Computed values

When a sheet of Mo2TeSe3 is calculated with DFT-PBEsol, the ⟨dNN⟩ is 2.556 Å, the vertical height h between the lowest and highest atoms is 3.716 Å, the a-axis lattice constant is 3.262 Å, the unit cell dimension b is 6.052 Å, the average bond length from Te to its 3 closest atoms is 2.795 Å and the average bond length from Se to its 3 closest atoms is 2.538 Å.
When ScC2 (P6/mmm) (on the lattice of ScB2) is calculated with DFT (r2SCAN), the ⟨dNN⟩ is 2.056 Å and the average distance from the C site to its 3 nearest neighbors is 1.817 Å.
We ran DFT-PBEsol on InAlSb2 (P-4m2) (on the lattice of GaAlSb2) and found that its ⟨dNN⟩ is 2.631 Å and its average distance from the In site to its 4 nearest neighbors is 2.721 Å.
When a (11-20) slab of Cd5S4Se (R3m) (8.3 Å film) is calculated with DFT (r2SCAN), the ⟨dNN⟩ is 2.498 Å, the separation of the film's two opposite outermost atomic planes is 7.035 Å and the shortest nearest-neighbor distance is 2.467 Å.
We ran DFT-PBE on the (100) surface of Zr3Ga2 (P4/mbm) (3.7 Å film) and found that its ⟨dNN⟩ is 2.816 Å, its separation of the film's two opposite outermost atomic planes is 2.208 Å and its shortest nearest-neighbor distance is 2.722 Å.
When BeSO4 (I-4) (+2.4% biaxial strain in the (001) plane, other dimensions held) is calculated with DFT-PBEsol, the ⟨dNN⟩ is 1.506 Å, the distance from oxygen to the closest atom in its first coordination shell is 1.482 Å and the longest O–neighbour distance in the first coordination sphere is 1.628 Å.
We ran DFT-PBEsol on NiAl (P4/mmm) (on the lattice of TiAl) and found that its ⟨dNN⟩ is 2.797 Å and its average distance from the Ni site to its 12 nearest neighbors is 2.815 Å.
We ran DFT (r2SCAN) on a (101) slab of tetragonal Zr2Fe (10.4 Å film) and found that its ⟨dNN⟩ is 2.553 Å, its separation of the film's two opposite outermost atomic planes is 8.922 Å and its shortest nearest-neighbor distance is 2.488 Å.